Computed values

- HfCuGe2 in P4/nmm: r2SCAN meta-GGA resistivity at 300 K (a) 18 μΩ cm, resistivity at 300 K (c) 36 μΩ cm